First-principles data

Task: estimate the PBEsol+DMFT result for NbC in P-6m2.
Answer: long-time d-shell moment in the paramagnet (maximum over sites) 0.124 μ_B, largest unscreened (instantaneous) d-shell local moment 1.660 μ_B and quasiparticle mass enhancement 1.085

Task: estimate the PBEsol+DMFT result for AlCo6Ni in P4/mmm.
Answer: long-time d-shell moment in the paramagnet (maximum over sites) 0.721 μ_B, largest unscreened (instantaneous) d-shell local moment 1.595 μ_B and quasiparticle mass enhancement 2.030

Q: What does PBEsol+DMFT give for a Cd dopant on a Cr site in CrN in I4/mmm (1/16 substitution)?
A: The long-time d-shell moment in the paramagnet (maximum over sites) is 2.741 μ_B and the largest unscreened (instantaneous) d-shell local moment is 2.978 μ_B.

Q: What does PBEsol+DMFT give for a (0001)-oriented film of IrRu2O6 (~8 Å thick ({111} of the parent cubic lattice), outermost O replaced by Se)?
A: The long-time d-shell moment in the paramagnet (maximum over sites) is 1.090 μ_B, the largest unscreened (instantaneous) d-shell local moment is 1.833 μ_B and the quasiparticle mass enhancement is 2.351.

Task: estimate the PBEsol+DMFT result for RuW in P4/nmm.
Answer: long-time d-shell moment in the paramagnet (maximum over sites) 0.107 μ_B, largest unscreened (instantaneous) d-shell local moment 1.552 μ_B and quasiparticle mass enhancement 1.095

Task: estimate the PBEsol+DMFT result for Ru substituting for S in GaS in R-3m (1 in 14).
Answer: long-time d-shell moment in the paramagnet (maximum over sites) 1.941 μ_B and largest unscreened (instantaneous) d-shell local moment 2.199 μ_B

Q: What does PBEsol+DMFT give for Ti3AuIn2 in P4/mmm (on the lattice of Sc3AuIn2)?
A: The long-time d-shell moment in the paramagnet (maximum over sites) is 0.676 μ_B, the largest unscreened (instantaneous) d-shell local moment is 1.800 μ_B and the quasiparticle mass enhancement is 1.647.

Task: estimate the PBEsol+DMFT result for CuLaO3 in R-3c.
Answer: long-time d-shell moment in the paramagnet (maximum over sites) 0.110 μ_B, largest unscreened (instantaneous) d-shell local moment 0.941 μ_B and quasiparticle mass enhancement 1.318

Task: estimate the PBEsol+DMFT result for AuCoMn2Sb2 in P-4m2.
Answer: long-time d-shell moment in the paramagnet (maximum over sites) 3.740 μ_B and largest unscreened (instantaneous) d-shell local moment 3.853 μ_B

Task: estimate the PBEsol+DMFT result for ordered CrSeCl0.5I0.5 in Pmm2 ((001) plane strained biaxially by +3%, remaining dimensions unchanged).
Answer: long-time d-shell moment in the paramagnet (maximum over sites) 3.314 μ_B and largest unscreened (instantaneous) d-shell local moment 3.509 μ_B

Task: estimate the PBEsol+DMFT result for PbInCo2Ir2Hf2 in P-4m2.
Answer: long-time d-shell moment in the paramagnet (maximum over sites) 1.127 μ_B and largest unscreened (instantaneous) d-shell local moment 1.632 μ_B

Q: What does PBEsol+DMFT give for ZnPt4Ru in P4/mmm?
A: The long-time d-shell moment in the paramagnet (maximum over sites) is 0.243 μ_B, the largest unscreened (instantaneous) d-shell local moment is 1.591 μ_B and the quasiparticle mass enhancement is 1.104.

Q: What does PBEsol+DMFT give for CrMnAsP in P21 (2 + 2 superlattice)?
A: The long-time d-shell moment in the paramagnet (maximum over sites) is 1.377 μ_B, the largest unscreened (instantaneous) d-shell local moment is 2.318 μ_B and the quasiparticle mass enhancement is 2.188.

Q: What does PBEsol+DMFT give for VTa2SiC4 in P3m1 (with the lattice vectors of Ta2NbSiC4)?
A: The long-time d-shell moment in the paramagnet (maximum over sites) is 0.311 μ_B, the largest unscreened (instantaneous) d-shell local moment is 1.750 μ_B and the quasiparticle mass enhancement is 1.130.

Q: What does PBEsol+DMFT give for cubic perovskite BaNbO3 in Pm-3m?
A: The long-time d-shell moment in the paramagnet (maximum over sites) is 0.195 μ_B and the largest unscreened (instantaneous) d-shell local moment is 1.488 μ_B.

Q: What does PBEsol+DMFT give for SnFe5 in P-3m1?
A: The long-time d-shell moment in the paramagnet (maximum over sites) is 2.364 μ_B and the largest unscreened (instantaneous) d-shell local moment is 2.637 μ_B.